Calculated properties

Compound  Symmetry  Theory  Result
Mg-Pd-Cu compound Mg5Pd4Cu  P4/mmm  r²SCAN  dNN(Mg–Cu) 2.72 Å; dNN(Mg–Pd) 2.73 Å
Hf3VIr12  P4/mmm  r²SCAN  Ir–Ir nearest-neighbor distance 2.67 Å; dNN(V–Ir) 2.67 Å; dNN(Hf–Ir) 2.76 Å
nickel iron sulfide NiFe2S4  Fd-3m  r²SCAN  dNN(Ni–S) 2.15 Å; dNN(Fe–S) 2.29 Å
BaCu3V2O8(OH)2  P-1  r2SCAN+U  dNN(O–H) 1.01 Å; dNN(V–O) 1.67 Å; dNN(Cu–O) 1.90 Å; dNN(Ba–O) 2.72 Å
YTa2Ru3  P4/mmm  r²SCAN  dNN(Ta–Ru) 2.63 Å; dNN(Y–Ru) 3.09 Å
La5Si2Sb2  Cmce  r2SCAN+rVV10  Si–Si nearest-neighbor distance 2.53 Å; dNN(La–Si) 3.19 Å; dNN(La–Sb) 3.27 Å
MnIn2VCl6  P-1  r2SCAN+U  dNN(V–Cl) 2.50 Å; dNN(Mn–Cl) 2.52 Å; dNN(In–Cl) 3.24 Å
cerium ultraphosphate  Pmna  r2SCAN+U  dNN(P–O) 1.46 Å; dNN(Ce–O) 2.44 Å
Ba3Zn8Ga3  C2/m  r²SCAN  Zn–Zn nearest-neighbor distance 2.55 Å; dNN(Zn–Ga) 2.58 Å; dNN(Ba–Ga) 3.36 Å; dNN(Ba–Zn) 3.37 Å
Ir-Ti-In compound Ir2TiIn  P4/mmm  r²SCAN  dNN(Ir–Ti) 2.65 Å; dNN(Ir–In) 2.89 Å
MnPt9Cu2  P4/mmm  r²SCAN  dNN(Pt–Cu) 2.72 Å; Pt–Pt nearest-neighbor distance 2.73 Å; dNN(Mn–Pt) 2.74 Å
C2I2F4  P2_1/c  r2SCAN+rVV10  dNN(C–F) 1.34 Å; dNN(C–I) 2.19 Å
silver aluminum selenide AgAl5Se8  C2  r²SCAN  dNN(Al–Se) 2.34 Å; dNN(Ag–Se) 2.60 Å
platinum silicide Pt3Si4  C2/m  r²SCAN  dNN(Pt–Si) 2.39 Å
MnTh2Se5  C2/c  r2SCAN+rVV10  dNN(Mn–Se) 2.65 Å; dNN(Th–Se) 2.89 Å
Ca-Au-Ga compound Ca3Au8Ga3  C2/m  r²SCAN  dNN(Au–Ga) 2.49 Å; dNN(Ca–Au) 3.06 Å